SrAg2Si2 [I4/mmm] by LDA -> unit cell volume (Z = 2) 191.4 Å³
Sn5S4Se [I4/mmm] by rSCAN -> unit cell volume 499.5 Å³, number of formula units Z 2
MgHg4Se2Te3 [I-4m2, No. 119] by HISS -> cell volume 640.2 Å³, number of atoms in the cell 20, volume per atom 32.01 Å³
GdZnPO [R-3m, No. 166] by MACE-MPA-0 (machine-learned potential) -> unit cell volume (hexagonal axes) 410.9 Å³, number of formula units Z 6
Sn2O3 (tin sesquioxide) [R-3, No. 148] by rev-vdW-DF2 -> unit-cell volume (hexagonal axes) 520.8 Å³, number of atoms in the cell 30, volume per atom 17.36 Å³
Os (osmium) [P63/mmc, No. 194] by PBEsol -> unit cell volume (2 atoms) 27.76 Å³
YAlC [Cmcm, No. 63] by vdW-DF3-opt2 -> unit cell volume 193.7 Å³, number of atoms in the cell 12
Ca6Al2C [C2/m, No. 12] by r²SCAN -> volume of the conventional unit cell 529.6 Å³, number of formula units Z 2
Mg32Hf4BiN3 [P-3m1, No. 164] by r²SCAN -> volume of the conventional unit cell (Z = 1) 847.2 Å³, volume per atom 21.18 Å³
RuCo3Ni3 [R3m, No. 160] by r²SCAN -> volume of the conventional unit cell (hexagonal axes) 236.8 Å³, number of atoms in the cell 21
Rb2CuP [Cmcm, No. 63] by r²SCAN -> volume of the unit cell 467.9 Å³, number of formula units Z 4, volume per atom 29.24 Å³
ZnAlPS [R3m, No. 160] by PBEsol -> cell volume V (hexagonal axes, 12 atoms) 237.8 Å³
Mg4Te3O [P-43m, No. 215] by r²SCANh -> cell volume V 208.7 Å³, number of formula units Z 1, volume per atom 26.08 Å³
VFeCoGa [F-43m, No. 216] by LDA -> unit cell volume (16 atoms) 177.6 Å³, volume per atom 11.10 Å³
Cd2TeSe [P-4m2, No. 115] by r²SCAN -> volume of the unit cell (4 atoms) 127.5 Å³
Ca2SeTe [R-3m] by r²SCAN -> conventional cell volume (hexagonal axes, 12 atoms) 351.8 Å³